DFT (r2SCAN) run on AgCu4Tm in F-43m, cubic (remark: 4f moments left out) finished: total spin moment = 0.00 μB per formula unit
DFT-PBE run on CoNiC2O6 in R-3 (remark: another spin order may be lower) finished: total spin moment = 1.0 μB per formula unit
DFT (r2SCAN) run on Ni6Pt in R-3m, rhombohedral (remark: another spin order may be lower) finished: total spin moment = 4.73 μB/formula unit
r2SCAN+rVV10 run on MnSbS3 in R-3, rhombohedral finished: total magnetization per formula unit = 0.00 Bohr magnetons
DFT (r2SCAN) run on Al2O2Te in Cmmm finished: total magnetization per formula unit = 0.00 Bohr magnetons
DFT (r2SCAN) run on MgCu3 in Pmmn finished: total spin moment = 0.00 μB per formula unit
DFT (r2SCAN) run on Pt2FeMn in P4/mmm, tetragonal finished: magnetic moment per formula unit = 0.00 μB
r2SCAN+U run on Np3PbTl2O12 in C2/m, monoclinic finished: net magnetic moment = 1.00 μB/formula unit
r2SCAN+rVV10 run on TaHfRb2Te6 in Fm-3m, cubic finished: net magnetic moment = 0.00 μB/formula unit
DFT (r2SCAN) run on V2Fe2MnO8 in Cmce, orthorhombic (remark: another spin order may be lower) finished: magnetic moment = 3.00 μB/formula unit
r2SCAN+U run on V2MnO5 in Cmcm, orthorhombic finished: magnetic moment = 0.00 μB per formula unit
DFT-PBEsol run on ZnMnSr2O2Te2 in Cm, monoclinic finished: magnetic moment per formula unit = 0.00 μB